Calculated properties

At the r2SCAN meta-GGA level, Ag4CuCl5 [R3m] (+0.8% biaxial strain in the (0001) plane) shows a mean electron mass of 0.30 m_e.
At the r2SCAN meta-GGA level, La2PtZn3Ge4 [P-4m2] shows a field gradient Vzz (La) of -1.65 ×10²¹ V/m², a quadrupole coupling size (La) of 8.22 MHz and a highest NQR line (La) of 1.76 MHz.